1. Ti₃Sn₇O₂₀ in Cmmm, #65, titanium interstitial: r2SCAN with HSE06 band edges (remark: further charges may be stable) zero-phonon line (ZPL) for hole capture at q = +3 2.31 eV, lattice relaxation energy for hole capture by the +3 charge state 0.99 eV, peak emission energy Eem for hole capture at charge +3 (if radiative) 1.32 eV, full width at half maximum of the emission band at 300 K for hole capture at charge +3 0.68 eV
2. Sc₄RhPd₂Zn in R-3m, #166: DFT-r2SCAN G-modulus 43.6 GPa, Young's modulus 116 GPa, transverse contraction ratio 0.33, calculated density 6.58 g cm⁻³, hydrostatic bulk modulus 114 GPa, universal anisotropy index (5G_V/GR + KV/KR − 6) 0.02
3. GaSn₄ in C2/m, #12: DFT-r2SCAN Vzz(Ga) 2.66 ×10²¹ V/m², Ga-site field-gradient asymmetry parameter 0.62, absolute value of eQV_zz/h at the gallium nucleus 11.0 MHz, highest zero-field quadrupole resonance frequency of the Ga nuclei 5.83 MHz
4. CuHgSI in Pna2₁, #33: r2SCAN and r2SCAN+rVV10 static relative permittivity 13.3
5. Sc2RhNi in P4/mmm: DFT-PBEsol (remark: without LO-TO splitting) highest-frequency Γ mode without LO–TO splitting 309 1/cm
6. Ge₂Sb₂S₅ in P-3m1, #164: r2SCAN with spin–orbit coupling (remark: The undoped crystal's own electrons and holes change the coefficient by 10 μV/K or more up to 10²⁰ per cm³ at 300 K, up to 10²⁰ at 600 K and up to 10²¹ at 900 K, and the second set's often at heavier doping and lower temperature too. Those values, of which some even have their sign reversed, hang on the overlap, and on giving electrons and holes the same relaxation time. r2SCAN can close a real gap. HSE06 gives these bands a gap of 0.07 eV) undoped Seebeck coefficient at 600 K in the density-of-states scattering model -2 uV/K, undoped Seebeck coefficient at 900 K in the density-of-states scattering model 1 uV/K
7. NaBa₃NbO₆ in R-3c, #167, neutral niobium monovacancy, relative to the pure elements, supercell of 44 atoms: DFT-r2SCAN E_form 16.25 eV
8. (XeF₂)(IF₅) in I4/m, #87: r2SCAN+rVV10 energy spacing of the two uppermost valence bands 0.19 eV
9. Ca₃Al₂O₆ in I4/mmm, #139, holmium dopant on a calcium site, 2a site (0, 0, 0), most favorable growth conditions for the defect: r2SCAN with HSE06 band edges formation energy at the VBM for charge state +1 -3.10 eV
10. ordered RuSb₁.₅As₀.₅ in Pm, #6: r2SCAN with spin–orbit coupling VB spin splitting 0.00 meV, valence-band spin-splitting coefficient α 0.09 eV Å, conduction-band spin splitting 38 meV
11. P6/mmm LaGa₂(10-12) on Ia-3d Y₃Al₅O₁₂(100): r2SCAN+rVV10 (remark: this method failed a lab check: work of separation) work per unit area to separate the interface into two free surfaces 1.62 J/m²
12. CeCuOTe in P21/m: DFT-r2SCAN second-order elastic constant C46 -4.6 GPa
13. Y₄MgFe in C2/m, #12: DFT-r2SCAN dNN(Fe–Fe) 2.30 Å, distance between the nearest yttrium and iron atoms 2.77 Å, distance between the nearest yttrium and magnesium atoms 3.40 Å
14. Pd₃Bi₄ in C2/m, #12: DFT-r2SCAN mean Bader charge on palladium atoms -0.43 e, mean Bader charge on bismuth atoms 0.33 e
15. SrNiPdSn₂ in I-4m2, #119: DFT-r2SCAN formation energy from the elements -0.53 eV/atom
16. cubic BaTiO₃ in Pm-3m, #221: r2SCAN+U+rVV10 calculated density 6.12 g cm⁻³ [observed: density = 6.02 g/cm³ (cubic)]